Sn3Bi2Sb6 [No. 166]
functional: r²SCAN+rVV10
density of states at the Fermi level with spin-orbit coupling: 0.22 per eV per atom